At the r2SCAN level, Y3NiSb3 (P3m1) shows a unit cell volume of 184.2 Å³ and a number of atoms in the cell of 7. According to MACE-MPA-0 (machine-learned potential), Co2Al2Ge (No. 164) has a unit cell volume of 67.47 Å³ and a number of atoms in the cell of 5. At the HSE06 level, BiSb (No. 160) shows a unit cell volume (hexagonal axes, Z = 3) of 202.3 Å³ and a volume per atom of 33.72 Å³. According to PBEsol, CdSc2SiO6 (R3) has a unit cell volume (hexagonal axes) of 642.6 Å³ and a number of atoms in the cell of 60. According to MACE-MPA-0 (machine-learned potential), SiGe7 (No. 215) has a unit cell volume of 183.1 Å³ and a number of formula units Z of 1. At the LDA level, NiAs-type PtPb shows a unit cell volume (Z = 2) of 85.40 Å³. According to PBEsol, AgReO4 (No. 88) has a unit cell volume of 325.4 Å³, a number of atoms in the cell of 24 and a volume per atom of 13.56 Å³. At the HISS level, SrMgAg2In2 (No. 164) shows a unit cell volume (Z = 1) of 151.5 Å³. According to LDA, LiAgF6 (No. 148) has a unit cell volume (hexagonal axes, 24 atoms) of 259.4 Å³. At the HSE06 level, RuRh3Ga4 (No. 123) shows a unit cell volume (Z = 1) of 107.5 Å³ and a volume per atom of 13.44 Å³. According to r2SCAN, BaTb2CoO5 (No. 71) has a unit cell volume of 249.8 Å³ and a number of formula units Z of 2. At the PBEsol level, Au9Zn2Cu (Cmmm) shows a unit cell volume of 383.5 Å³, a number of formula units Z of 2 and a volume per atom of 15.98 Å³.